First-principles data

LDA run on ordered Sn0.5Ge0.5C3 (space group #156) finished: conventional cell volume (8 atoms) = 74.88 Å³, volume per atom = 9.360 Å³
r2SCAN run on Li2MnPd3 (space group #166) finished: conventional cell volume (hexagonal axes, 18 atoms) = 257.8 Å³, volume per atom = 14.32 Å³
MACE-MPA-0 (machine-learned potential) run on CrCo5 (space group #123) finished: conventional cell volume (6 atoms) = 64.98 Å³
PET-OMat-S (machine-learned potential) run on UAsTe (space group #129) finished: conventional cell volume (Z = 2) = 151.4 Å³
r2SCAN+rVV10 run on Nb2MoZn (space group #123) finished: conventional cell volume = 65.03 Å³, number of formula units Z = 1
r2SCAN+rVV10 run on KCoGa5 (space group #63) finished: conventional cell volume (28 atoms) = 593.0 Å³, volume per atom = 21.18 Å³
PBE run on G-phase V6Ni16Si7 finished: conventional cell volume = 1346 Å³, number of formula units Z = 4, volume per atom = 11.60 Å³
rVV10 run on GST124 (space group #160) finished: conventional cell volume (hexagonal axes, 21 atoms) = 698.1 Å³
r2SCAN+rVV10 run on K4Ru2H7P4O18 (space group #14) finished: conventional cell volume (70 atoms) = 837.9 Å³
r2SCAN+rVV10 run on Y4CI5 (space group #12) finished: conventional cell volume (20 atoms) = 607.6 Å³
r2SCAN+D3(BJ) run on Kr (space group Fm-3m) finished: conventional cell volume (4 atoms) = 185.2 Å³, volume per atom = 46.31 Å³
r2SCAN run on FeAl12 (space group Im-3) finished: conventional cell volume (26 atoms) = 404.9 Å³
PET-OMat-S (machine-learned potential) run on SrNiS2O (space group #63) (remark: doubtful: it relaxed to a cell whose proportions differ from the given one's by over 8%) finished: conventional cell volume (Z = 4) = 374.8 Å³
r2SCAN run on AgAlTeS (space group #24) finished: conventional cell volume = 409.8 Å³, number of atoms in the cell = 16
PBE run on La10MnGa3 (space group P63/mmc) finished: conventional cell volume = 866.6 Å³, number of atoms in the cell = 28
r2SCAN+rVV10 run on BaBi2O4 (space group #2) finished: conventional cell volume = 520.0 Å³, number of atoms in the cell = 28
PBEsol run on HfNbPd (space group #129) finished: conventional cell volume (Z = 2) = 105.8 Å³
r2SCAN run on Zn3MoO5 (space group #29) finished: conventional cell volume (Z = 8) = 800.6 Å³
LDA run on SeS2 (space group C2) finished: conventional cell volume = 127.3 Å³, number of formula units Z = 2
r2SCAN+rVV10 run on K2ThGeTe4 (space group #10) finished: conventional cell volume = 283.5 Å³, number of formula units Z = 1, volume per atom = 35.44 Å³
SevenNet-0 (machine-learned potential) run on BaSrHf2O6 (space group P4/mmm) finished: conventional cell volume = 145.1 Å³, number of atoms in the cell = 10
r2SCAN+rVV10 run on C15H15BrN4 (space group P21/m) finished: conventional cell volume = 688.1 Å³, number of atoms in the cell = 70, volume per atom = 9.830 Å³
r2SCAN run on Sc2PtAuGa4 (space group #38) finished: conventional cell volume (Z = 2) = 274.2 Å³
MACE-MPA-0 (machine-learned potential) run on Sr2ZrTiO6 (space group #99) finished: conventional cell volume = 136.9 Å³, number of formula units Z = 1